Simulation summary

AlIn₂ScN₄ (R3m, no. 160)
functional: DFT (PBEsol)
remark: doubtful
directionally averaged hole effective mass (harmonic mean): 0.604 m0

In3BAs4 (R-3m), at 6 GPa
functional: DFT (r2SCAN)
cell volume per atom: 19 Å3/atom